Q: What does r²SCAN+U give for orthorhombic Hf2MoO6 [Pbcn]?
A: The cell volume (36 atoms) is 433.8 Å³ and the volume per atom is 12.05 Å³.

Task: estimate the GAM result for hexagonal InGaAlP3 [P6_3mc].
Answer: conventional cell volume (Z = 2) 269.6 Å³ and volume per atom 22.47 Å³

Task: estimate the LAK result for tetragonal YRu2Si2 [I4/mmm].
Answer: unit-cell volume 168.7 Å³ and number of atoms in the cell 10

Task: estimate the GGA-PBEsol result for hcp hafnium [P6_3/mmc] (remark: doubtful).
Answer: unit cell volume (2 atoms) 43.45 Å³ and volume per atom 21.72 Å³

Task: estimate the r²SCAN result for monoclinic LaYPd [P2_1/c].
Answer: volume of the unit cell 342.6 Å³ and number of atoms in the cell 12

Task: estimate the PET-OMAD-S (machine-learned potential) result for Hf2SnSb3 [P-4m2].
Answer: volume of the unit cell (Z = 1) 139.4 Å³

Q: What does r²SCAN give for monoclinic Rh2Pd3Pt2 [C2/m]?
A: The unit cell volume (Z = 2) is 207.6 Å³.

Task: estimate the SevenNet-0 (machine-learned potential) result for In6SbAs4P [Cm].
Answer: unit cell volume (Z = 2) 721.7 Å³ and volume per atom 30.07 Å³